First-principles data

According to r²SCAN, NdPtIn in P-62m (remark: 4f moments left out) has a total spin moment of 0.00 μB/formula unit.
At the mBEEF level, Sr3NbFe2S9 (strontium niobium iron sulfide) in P-3m1 (remark: another spin order may be lower) shows a total spin moment of 8.43 μB/formula unit.
At the r2SCAN+D4 level, GeH2Br2 in P-1 shows a total spin moment of 0.00 μB/formula unit.
At the r2SCAN+D3(BJ) level, HfZrVS6 in P312 (remark: another spin order may be lower) shows a total spin moment of 1.00 μB/formula unit.
According to r²SCAN, ReCN in P-6m2 has a total spin moment of 0.00 μB/formula unit.
At the r²SCAN level, Y2Ir2Si in C2/c shows a total spin moment of 0.00 μB/formula unit.
According to PBEsol, GdC2 (gadolinium carbide) in C2/c (remark: another spin order may be lower) has a total spin moment of 6.87 μB/formula unit.
According to HSE06, Fe4CoNi2 in Fmm2 (remark: another spin order may be lower) has a total spin moment of 14.91 μB/formula unit.
According to r2SCAN+rVV10, AuPS4 in P-1 has a total spin moment of 0.00 μB/formula unit.
According to PBE, ScNi4Sb2 in P42/mnm has a total spin moment of 0.00 μB/formula unit.
According to r²SCAN, Pt4InSn3 in P63/mmc has a total spin moment of 0.00 μB/formula unit.
According to r2SCANh, Ca23GaSn4O32 (calcium gallium tin oxide) in Cm (remark: the magnetic order is undecided) has a total spin moment of 1.00 μB/formula unit.
At the PBEsol level, Mo3MnSn2C2 (molybdenum manganese tin carbide) in P3m1 (remark: another spin order may be lower) shows a total spin moment of 1.03 μB/formula unit.
According to optB86b-vdW, GeS in P21/m has a total spin moment of 0.00 μB/formula unit.
At the r²SCAN level, CsAg2F5 (cesium silver fluoride) in C2/c shows a total spin moment of 0.00 μB/formula unit.
According to PBEsol, CoNiB (cobalt nickel boride) in Fmmm (remark: other calculations of this phase find no net moment) has a total spin moment of 0.54 μB/formula unit.